{"compound": "cubic Cu3NbS4(110) on tetragonal MgF2(100)", "method": "r2SCAN+rVV10", "shortest nearest-neighbour distance across the interface [angstrom]": 2.00}
{"compound": "hexagonal Mg(10-10) on hexagonal AlN(10-10), fit 3", "method": "r2SCAN+rVV10", "shortest nearest-neighbour distance across the interface [angstrom]": 2.01, "interfacial dipole [eV]": -0.174}
{"compound": "tetragonal AlInAs2(001) [zincblende (100)] on cubic CdSe(100), fit 4", "method": "r2SCAN+rVV10", "smallest atom-to-atom distance between the two slabs [angstrom]": 2.55}
{"compound": "hexagonal WN(0001) on hexagonal BaAgSb(0001)", "method": "r2SCAN+rVV10", "shortest nearest-neighbour distance across the interface [angstrom]": 2.63, "interfacial dipole [eV]": 5.66}